Simulation summary

Crystal; Space group; Method; Result
trigonal WMnBaO6; P312, #149; rMGGAC; magnetic moment per atom 0.33 μ_B/atom
kalicinite (potassium acid carbonate); -; HSE06; "calculated Eg^dir 7.20 eV; bandgap calculated with spin–orbit coupling (SOC) 7.20 eV"